When chalcopyrite CuAlSe2 is calculated with r2SCAN+rVV10, quasi-harmonic to first order, the αc (300 K, r²SCAN) is 4.8 ppm/°C.